Computed values

According to DFT (r2SCAN), Li2Pt (P6/mmm) has a principal EFG component Vzz at the Li site of 0.05 ×10²¹ V/m², a Li-site field-gradient asymmetry parameter of 0.00, a modulus of the lithium nuclear quadrupole coupling e²Qq/h of 0.048 MHz and a Li NQR frequency ν_NQR (highest line) of 0.024 MHz.
According to DFT (r2SCAN), matlockite-type barium chlorofluoride (P4/nmm, tetragonal) has a principal EFG component Vzz at the Ba site of 0.72 ×10²¹ V/m², a Ba-site field-gradient asymmetry parameter of 0.00, a modulus of the barium nuclear quadrupole coupling e²Qq/h of 4.12 MHz, a Ba NQR frequency ν_NQR (highest line) of 2.06 MHz, a principal EFG component Vzz at the Cl site of -1.25 ×10²¹ V/m² and a Cl-site field-gradient asymmetry parameter of 0.00.
At the DFT (r2SCAN) level, VFe2Pt8 (C2/m) shows a principal EFG component Vzz at the V site of 1.97 ×10²¹ V/m², a V-site field-gradient asymmetry parameter of 0.47, a modulus of the vanadium nuclear quadrupole coupling e²Qq/h of 2.48 MHz, a V NQR frequency ν_NQR (highest line) of 0.519 MHz and a principal EFG component Vzz at the Fe site of -0.60 ×10²¹ V/m².
At the r2SCAN+rVV10 level, monoclinic Cs2Ce2CdS6 (C2/m, monoclinic) shows a principal EFG component Vzz at the Cd site of -2.99 ×10²¹ V/m² and a Cd-site field-gradient asymmetry parameter of 0.94.
According to DFT (r2SCAN), hexagonal ZrCuAu (P-6m2, hexagonal) has a principal EFG component Vzz at the Zr site of 4.13 ×10²¹ V/m², a Zr-site field-gradient asymmetry parameter of 0.00, a modulus of the zirconium nuclear quadrupole coupling e²Qq/h of 17.6 MHz, a Zr NQR frequency ν_NQR (highest line) of 5.27 MHz, a principal EFG component Vzz at the Cu site of 6.54 ×10²¹ V/m² and a Cu-site field-gradient asymmetry parameter of 0.00.
According to DFT (r2SCAN), orthorhombic Sr2Au5Ge3 (Ibam, orthorhombic) has a principal EFG component Vzz at the Sr site of 0.61 ×10²¹ V/m², a Sr-site field-gradient asymmetry parameter of 0.33, a modulus of the strontium nuclear quadrupole coupling e²Qq/h of 4.52 MHz and a Sr NQR frequency ν_NQR (highest line) of 0.746 MHz.
According to DFT (r2SCAN), AgZnGaF6 (P-31c) has a principal EFG component Vzz at the Ag site of -1.16 ×10²¹ V/m², an Ag-site field-gradient asymmetry parameter of 0.00, a principal EFG component Vzz at the Zn site of 2.01 ×10²¹ V/m², a Zn-site field-gradient asymmetry parameter of 0.00, a modulus of the zinc nuclear quadrupole coupling e²Qq/h of 5.93 MHz and a Zn NQR frequency ν_NQR (highest line) of 1.78 MHz.
At the DFT (r2SCAN) level, monoclinic Ca2Rh2GaSn3 (Cm, monoclinic) shows a principal EFG component Vzz at the Ga site of 8.16 ×10²¹ V/m², a Ga-site field-gradient asymmetry parameter of 0.14, a modulus of the gallium nuclear quadrupole coupling e²Qq/h of 33.8 MHz and a Ga NQR frequency ν_NQR (highest line) of 16.9 MHz.
According to DFT (r2SCAN), Cu3Zn2Ga (Cmmm) has a principal EFG component Vzz at the Zn site of -0.53 ×10²¹ V/m², a Zn-site field-gradient asymmetry parameter of 0.15, a modulus of the zinc nuclear quadrupole coupling e²Qq/h of 1.55 MHz, a Zn NQR frequency ν_NQR (highest line) of 0.464 MHz, a principal EFG component Vzz at the Ga site of 1.83 ×10²¹ V/m² and a Ga-site field-gradient asymmetry parameter of 0.13.
At the DFT (r2SCAN) level, orthorhombic TiMnPt2 (Pmmm, orthorhombic) shows a principal EFG component Vzz at the Ti site of 0.59 ×10²¹ V/m², a Ti-site field-gradient asymmetry parameter of 0.83, a modulus of the titanium nuclear quadrupole coupling e²Qq/h of 3.50 MHz, a Ti NQR frequency ν_NQR (highest line) of 0.694 MHz, a principal EFG component Vzz at the Mn site of -1.42 ×10²¹ V/m² and a Mn-site field-gradient asymmetry parameter of 0.58.
According to DFT (r2SCAN), monoclinic TiIrZn2 (P2_1/m, monoclinic) has a principal EFG component Vzz at the Ti site of 3.18 ×10²¹ V/m², a Ti-site field-gradient asymmetry parameter of 0.91, a modulus of the titanium nuclear quadrupole coupling e²Qq/h of 19.0 MHz and a Ti NQR frequency ν_NQR (highest line) of 3.71 MHz.
At the DFT (r2SCAN) level, hexagonal ZrMn6Si6 (P6/mmm, hexagonal) shows a principal EFG component Vzz at the Zr site of -0.74 ×10²¹ V/m², a Zr-site field-gradient asymmetry parameter of 0.00, a modulus of the zirconium nuclear quadrupole coupling e²Qq/h of 3.13 MHz, a Zr NQR frequency ν_NQR (highest line) of 0.939 MHz, a principal EFG component Vzz at the Mn site of -6.00 ×10²¹ V/m² and a Mn-site field-gradient asymmetry parameter of 0.37.
According to DFT (r2SCAN), tetragonal Zr2As3Se (P4mm, tetragonal) has a principal EFG component Vzz at the Se site of -7.37 ×10²¹ V/m² and a Se-site field-gradient asymmetry parameter of 0.00.
According to DFT (r2SCAN), tetragonal Sc3Ru2Pd (P4/mmm, tetragonal) has a principal EFG component Vzz at the Ru site of 2.27 ×10²¹ V/m², a Ru-site field-gradient asymmetry parameter of 0.00, a modulus of the ruthenium nuclear quadrupole coupling e²Qq/h of 25.2 MHz, a Ru NQR frequency ν_NQR (highest line) of 7.56 MHz, a principal EFG component Vzz at the Pd site of -6.04 ×10²¹ V/m² and a Pd-site field-gradient asymmetry parameter of 0.00.
According to DFT (r2SCAN), TiPt2 (Cmcm) has a principal EFG component Vzz at the Ti site of 0.79 ×10²¹ V/m², a Ti-site field-gradient asymmetry parameter of 0.73, a modulus of the titanium nuclear quadrupole coupling e²Qq/h of 4.74 MHz and a Ti NQR frequency ν_NQR (highest line) of 0.958 MHz.
According to r2SCAN+rVV10, orthorhombic RbPtPaS3 (Cmcm, orthorhombic) has a principal EFG component Vzz at the Rb site of 2.66 ×10²¹ V/m², a Rb-site field-gradient asymmetry parameter of 0.84, a modulus of the rubidium nuclear quadrupole coupling e²Qq/h of 8.57 MHz and a Rb NQR frequency ν_NQR (highest line) of 4.76 MHz.
According to DFT (r2SCAN), orthorhombic TaFe5 (Cmmm, orthorhombic) has a principal EFG component Vzz at the Ta site of -0.94 ×10²¹ V/m², a Ta-site field-gradient asymmetry parameter of 0.89, a modulus of the tantalum nuclear quadrupole coupling e²Qq/h of 71.9 MHz and a Ta NQR frequency ν_NQR (highest line) of 14.1 MHz.
According to DFT (r2SCAN), hexagonal CaAu2Sn (P6_3/mmc, hexagonal) has a principal EFG component Vzz at the Ca site of -0.23 ×10²¹ V/m², a Ca-site field-gradient asymmetry parameter of 0.00, a modulus of the calcium nuclear quadrupole coupling e²Qq/h of 0.231 MHz, a Ca NQR frequency ν_NQR (highest line) of 0.050 MHz, a principal EFG component Vzz at the Sn site of 9.13 ×10²¹ V/m² and a Sn-site field-gradient asymmetry parameter of 0.00.
According to r2SCAN+U, RaMn3(PO4)3 (Imma) has a principal EFG component Vzz at the Ra site of 22.6 ×10²¹ V/m² and a Ra-site field-gradient asymmetry parameter of 0.08.
At the r2SCAN+rVV10 level, Ba3S4I2 (C2/c) shows a principal EFG component Vzz at the I site of -5.44 ×10²¹ V/m², an I-site field-gradient asymmetry parameter of 0.23, a modulus of the iodine nuclear quadrupole coupling e²Qq/h of 90.4 MHz and an I NQR frequency ν_NQR (highest line) of 26.8 MHz.
According to DFT (r2SCAN), tetragonal triiron silicide (Fe3Si) (I4/mmm, tetragonal) has a principal EFG component Vzz at the Si site of 0.01 ×10²¹ V/m².
At the r2SCAN+U level, NaCuScCl6 (C2) shows a principal EFG component Vzz at the Na site of -0.23 ×10²¹ V/m², a Na-site field-gradient asymmetry parameter of 0.99, a modulus of the sodium nuclear quadrupole coupling e²Qq/h of 0.579 MHz, a Na NQR frequency ν_NQR (highest line) of 0.333 MHz, a principal EFG component Vzz at the Cu site of -17.9 ×10²¹ V/m² and a Cu-site field-gradient asymmetry parameter of 0.00.
According to DFT (r2SCAN), rhombohedral BaNiRhCu (R3m, rhombohedral) has a principal EFG component Vzz at the Ba site of -16.8 ×10²¹ V/m², a Ba-site field-gradient asymmetry parameter of 0.00, a modulus of the barium nuclear quadrupole coupling e²Qq/h of 95.9 MHz, a Ba NQR frequency ν_NQR (highest line) of 47.9 MHz, a principal EFG component Vzz at the Ni site of -5.63 ×10²¹ V/m² and a Ni-site field-gradient asymmetry parameter of 0.00.
At the DFT (r2SCAN) level, monoclinic Sr3AlN3 (P2_1/c, monoclinic) shows a principal EFG component Vzz at the Al site of 1.84 ×10²¹ V/m², an Al-site field-gradient asymmetry parameter of 0.13, a modulus of the aluminum nuclear quadrupole coupling e²Qq/h of 6.52 MHz and an Al NQR frequency ν_NQR (highest line) of 1.95 MHz.
According to r2SCAN+rVV10, orthorhombic K2AgNbS4 (Fddd, orthorhombic) has a principal EFG component Vzz at the Nb site of -1.61 ×10²¹ V/m², a Nb-site field-gradient asymmetry parameter of 0.66, a modulus of the niobium nuclear quadrupole coupling e²Qq/h of 12.5 MHz, a Nb NQR frequency ν_NQR (highest line) of 2.01 MHz, a principal EFG component Vzz at the S site of 4.79 ×10²¹ V/m² and a S-site field-gradient asymmetry parameter of 0.38.
At the DFT (r2SCAN) level, BaCaGaGeN (P21/m) shows a principal EFG component Vzz at the Ba site of 6.26 ×10²¹ V/m², a Ba-site field-gradient asymmetry parameter of 0.76, a modulus of the barium nuclear quadrupole coupling e²Qq/h of 35.7 MHz, a Ba NQR frequency ν_NQR (highest line) of 19.5 MHz, a principal EFG component Vzz at the Ca site of 2.93 ×10²¹ V/m² and a Ca-site field-gradient asymmetry parameter of 0.73.
At the r2SCAN+U level, triclinic LaAg2CuF8 (P-1, triclinic) shows a principal EFG component Vzz at the Cu site of -14.8 ×10²¹ V/m², a Cu-site field-gradient asymmetry parameter of 0.07, a modulus of the copper nuclear quadrupole coupling e²Qq/h of 78.9 MHz and a Cu NQR frequency ν_NQR (highest line) of 39.5 MHz.
At the DFT (r2SCAN) level, orthorhombic ScNbNi6 (Pmm2, orthorhombic) shows a principal EFG component Vzz at the Sc site of -0.57 ×10²¹ V/m², a Sc-site field-gradient asymmetry parameter of 0.22, a modulus of the scandium nuclear quadrupole coupling e²Qq/h of 3.03 MHz, a Sc NQR frequency ν_NQR (highest line) of 0.646 MHz, a principal EFG component Vzz at the Nb site of -2.76 ×10²¹ V/m² and a Nb-site field-gradient asymmetry parameter of 0.47.
According to DFT (r2SCAN), monoclinic Ba2PbIrO6 (C2/m, monoclinic) has a principal EFG component Vzz at the Ba site of 6.17 ×10²¹ V/m², a Ba-site field-gradient asymmetry parameter of 0.92, a modulus of the barium nuclear quadrupole coupling e²Qq/h of 35.2 MHz, a Ba NQR frequency ν_NQR (highest line) of 19.9 MHz and a Pb-site field-gradient asymmetry parameter of 0.88.
At the DFT (r2SCAN) level, magnetoplumbite-type lead hexaaluminate shows a principal EFG component Vzz at the Pb site of 0.88 ×10²¹ V/m² and a Pb-site field-gradient asymmetry parameter of 0.00.
At the DFT (r2SCAN) level, anti-CdI2-type dititanium monoxide shows a principal EFG component Vzz at the Ti site of -0.63 ×10²¹ V/m², a Ti-site field-gradient asymmetry parameter of 0.00, a modulus of the titanium nuclear quadrupole coupling e²Qq/h of 3.76 MHz, a Ti NQR frequency ν_NQR (highest line) of 0.805 MHz, a principal EFG component Vzz at the O site of -0.94 ×10²¹ V/m² and an O-site field-gradient asymmetry parameter of 0.00.
At the r2SCAN+rVV10 level, Cu(O2)F3 (P2/m) shows a principal EFG component Vzz at the Cu site of 1.60 ×10²¹ V/m², a Cu-site field-gradient asymmetry parameter of 0.65, a modulus of the copper nuclear quadrupole coupling e²Qq/h of 8.51 MHz, a Cu NQR frequency ν_NQR (highest line) of 4.54 MHz, a principal EFG component Vzz at the O site of 12.6 ×10²¹ V/m² and an O-site field-gradient asymmetry parameter of 0.21.